Tb$_{3}$Si$_{2}$S$_{8}$I (C2/c, monoclinic) / r2SCAN meta-GGA / effective mass of electrons: 1.40 m_0
NaFePb$_{2}$O$_{6}$ (R3, rhombohedral) / HSE06 hybrid DFT / computed E$_{g}$: 0.98 eV
RhSbS$_{3}$ (Pnma, orthorhombic), Sb-on-S antisite, Wyckoff 4c, x = 0.5, y = 0.25, z = 0.6, in the chemical potential limit that most favors the defect / r2SCAN with HSE06 band edges / charge-state 0 formation energy (E$_{F}$ at the VB maximum): 2.10 eV / charge-state -1 formation energy (E$_{F}$ at the VB maximum): 2.12 eV
Ca$_{2}$Bi$_{10}$O$_{17}$ (P1, triclinic) / r2SCAN+rVV10 / E above hull: 38 meV atom⁻¹ / cohesion energy: 4.29 eV/atom / D$_{calc}$: 8.38 g cm⁻³ / E$_{form}$ (SOC): -1.450 eV/atom
lanthanum antimonide (100) deposited on yttrium pyrogermanate (001) / r2SCAN+rVV10 / shortest distance across the interface: 2.35 Å
Ce$_{3}$Pt$_{3}$In$_{2}$Sn (Amm2, orthorhombic) / r2SCAN meta-GGA / magnetic moment per atom: 0.00 μB/atom
LaYAl$_{2}$O$_{6}$ (Imm2, orthorhombic) / r2SCAN meta-GGA / V/N: 10.5 Å³ per atom
MgGa$_{2}$SnN$_{4}$ (I$\bar{4}$2m, tetragonal) / r2SCAN+rVV10 / hole eff. mass (directional harmonic avg.): 0.418 m_0